DFT results

Within HSE06 hybrid DFT, RuCoCuAl (P4mm) (+4.5% shear strain between [001] and [110]) is found to have a calculated band gap of 0.0 eV. Fe₅Rh₃ (Cmmm) was studied in r2SCAN meta-GGA, where its shear modulus equals 105 GPa, its Young's modulus equals 271 GPa, its Poisson ratio equals 0.28, its density equals 9.37 g/cm³, its hydrostatic bulk modulus equals 210 GPa and its universal anisotropy index equals 0.20. Fe2AlSi (P4/mmm) (-1.2% biaxial strain in the (100) plane) was studied in r2SCAN meta-GGA, where its volume equals 11 Å³/atom. Na₂HI (P4/mmm) was studied in HSE06+BSE, where its binding energy of the lowest direct exciton equals 0.561 eV, its energy of the lowest bright exciton equals 3.369 eV, its onset of strong absorption (10 per μm) equals 3.179 eV, its reflectance at 589 nm equals 14.04 % and its refractive index at 589 nm equals 2.198. Neutral interstitial O (Oᵢ) in Na₂PdH₄ (I4/mmm) (28-atom supercell) was studied in evGW0@r²SCAN, where its calculated widest gap near the Fermi level equals 4.343 eV and its calculated gap between filled and empty levels equals 4.343 eV. GdBe₁₃ (Fm3̄c) was studied in r2SCAN meta-GGA, where its log moment slope with log volume equals 0.05 and its hydrostatic bulk modulus equals 112 GPa. SrAg2P (I-4m2) was studied in r²SCAN+rVV10 (remark: doubtful: it includes the strain energy of another functional's geometry), where its energy of formation equals -0.4 eV/atom. An O vacancy (V_O) in T-YTaO₄ was studied in DD-RSH-CAM (remark: further charges may be stable), where its transition level above valence band (+2/+1) equals 4.25 eV, its transition level below conduction band (+2/+1) equals 3.11 eV, its transition level above valence band (+1/0) equals 4.82 eV, its transition level below conduction band (+1/0) equals 2.55 eV, its transition level above valence band (0/-1) equals 6.17 eV and its transition level below conduction band (0/-1) equals 1.19 eV. Within r²SCAN+rVV10, Cu₄GaTe₅ (R3m) is found to have a resistivity times mean free path along worst axis of 56.8 ×10⁻¹⁶ Ω m². Al0.125Ga0.875P/GaAs0.5625P0.4375 on Al0.125Ga0.875P(001) was studied in HSE06 with spin–orbit coupling, where its electron barrier from the first layer into the second equals 0.051 eV, its hole barrier from the first layer into the second equals -0.517 eV, its calculated first layer's gap equals 2.239 eV and its calculated second layer's gap equals 1.772 eV. C5H7N11O6 (P-1) was studied in r²SCAN+rVV10, where its electrons per atom (filled shells, N 2p) equals 2.9 and its band centre from the valence band top (filled shells, N 2p) equals -5.50 eV. Within r²SCAN+rVV10, Al5Nb3O12 (P-3c1) is found to have a volume of 10 Å³/atom. ZrNi₉Sn₂ (P4/mmm) was studied in r2SCAN meta-GGA, where its resistivity times mean free path along worst axis equals 35.0 ×10⁻¹⁶ Ω m². Within r2SCAN meta-GGA, In₂NiCu (P4/mmm) is found to have an energy of formation of 0.0 eV/atom. Within r2SCAN meta-GGA, Mg₄Ir₂In₅ (P2/m) is found to have an elastic constant (C44) of 23.7 GPa, an elastic constant (C55) of 23.6 GPa, an elastic constant (C66) of 16.5 GPa, an elastic constant (C15) of -10.9 GPa, an elastic constant (C25) of 7.7 GPa and an elastic constant (C35) of -2.9 GPa. Within r2SCAN meta-GGA, Na₂Pd(NO₂)₄ (Pna2₁) is found to have a hole mass (along b) of 8.2 m_e and a hole mass (along c) of 19 m_e. The (001) surface of SnSe5 (C2/m) (ending in Se over Se and Se, from the bulk band edges) was studied in HSE06 hybrid DFT, where its surface ionization energy equals 5.8 eV. Sc₃MnSi₃ (C2/m) was studied in r2SCAN meta-GGA, where its field gradient Vzz (Mn) equals -2.16 ×10²¹ V/m², its field gradient's asymmetry (Mn) equals 0.37, its quadrupole coupling size (Mn) equals 17.2 MHz and its highest NQR line (Mn) equals 5.04 MHz. the interface of GaAs₀.₆₈₇₅Sb₀.₃₁₂₅ with AlAs₀.₉₃₇₅Sb₀.₀₆₂₅, (001) orientation, at the in-plane lattice constant of AlAs₀.₉₃₇₅Sb₀.₀₆₂₅ was studied in HSE06 with spin–orbit coupling, where its electron barrier from the first layer into the second equals 0.0940 eV, its hole barrier from the first layer into the second equals 0.883 eV, its calculated first layer's gap equals 0.879 eV and its calculated second layer's gap equals 1.86 eV. Sr₄TaVO₈ (Cmmm) was studied in r²SCAN+U, where its volume equals 14 Å³/atom. TaRh₂Ir (P4/mmm) was studied in r2SCAN meta-GGA, where its interband ε2 (0.5 eV) equals 10, its interband ε2 (0.75 eV) equals 16, its interband ε2 (1 eV) equals 38, its interband ε2 (1.25 eV) equals 41, its interband ε2 (1.5 eV) equals 25 and its interband ε2 (2 eV) equals 32. Zn₃Al₉S₁₆ (R3m) was studied in r2SCAN meta-GGA, where its plasma frequency equals 2.16 eV, its rms Fermi velocity equals 5.40 ×10⁵ m/s, its resistivity times mean free path equals 57.9 ×10⁻¹⁶ Ω m², its lowest plasma frequency equals 1.75 eV, its highest plasma frequency equals 2.34 eV and its resistivity times mean free path along best axis equals 49.5 ×10⁻¹⁶ Ω m². Within r²SCAN+rVV10, C₃₀H₂₄Cl₆N₄O₈Zn₂ (P1̄) is found to have an energy above hull of 296 meV/atom, a cohesive energy of 4.91 eV/atom and a density of 1.84 g/cm³. Mg₃BN₃ (P4/mmm) was studied in r2SCAN meta-GGA, where its elastic constant (C11) equals 294 GPa, its elastic constant (C12) equals 16.2 GPa, its elastic constant (C13) equals 53.2 GPa, its elastic constant (C33) equals 286 GPa, its elastic constant (C44) equals 29.5 GPa and its elastic constant (C66) equals 48.7 GPa.